First-principles data

| Compound | Space group | Functional | Result |
|---|---|---|---|
| Mn2InSb | P-6m2 | SevenNet-l3i5 (machine-learned potential) | cell volume V 233.2 Å³; number of atoms in the cell 12; volume per atom 19.44 Å³ |
| Cd1 Mg1 Se2 Te1 Zn1 | Cm, #8 | DFT-HSE06 | cell volume V 677.6 Å³; number of atoms in the cell 24 |
| La1 Sc4 | I4/mmm, #139 | SevenNet-l3i5 (machine-learned potential) | cell volume V (10 atoms) 265.0 Å³; volume per atom 26.50 Å³ |
| KRbZnSnTe4 | I222 | DFT-PBEsol | cell volume V (Z = 2) 527.3 Å³ |
| Mo1 N2 W1 | P3m1, #156 | PET-OMAD-S (machine-learned potential) | cell volume V (16 atoms) 158.2 Å³; volume per atom 9.886 Å³ |
| O1 Sc1 Zr3 | Pm-3m, #221 | DFT-r2SCAN | cell volume V (Z = 1) 94.20 Å³ |
| P3 Pb1 Sb1 Sn2 Zn1 | P1, #1 | DFT-PBEsol | cell volume V 213.5 Å³; number of atoms in the cell 8 |
| Hg1 Pb1 S1 Te1 | R3m, #160 | DFT-PBE | cell volume V (hexagonal axes) 431.4 Å³; number of atoms in the cell 12 |